DFT results

Q: What does r2SCAN meta-GGA give for ZrRh3 on GaN(0001)?
A: The interface energy is 1.24 J/m².

Task: estimate the r2SCAN meta-GGA result for the YPt2/6H-SiC (000-1) interface.
Answer: interface energy 1.01 J/m²

Task: estimate the r2SCAN meta-GGA result for Ta3Au on O-terminated diamond(001).
Answer: interface energy -4.04 J/m²

Q: What does r2SCAN meta-GGA give for the TiB2/ZnO (10-10) interface?
A: The interface energy is 0.87 J/m².

Q: What does r2SCAN meta-GGA give for the Nb/InP (110) interface?
A: The interface energy is -0.69 J/m².

Q: What does r2SCAN meta-GGA give for the Sc3Si5/Si (111) interface, with Se segregated at the interface?
A: The interface energy is 0.48 J/m².

Task: estimate the r2SCAN meta-GGA result for the BaGe/Si (001) interface.
Answer: interface energy 0.30 J/m²

Q: What does r2SCAN meta-GGA give for the K/4H-SiC (0001) interface?
A: The interface energy is 2.63 J/m².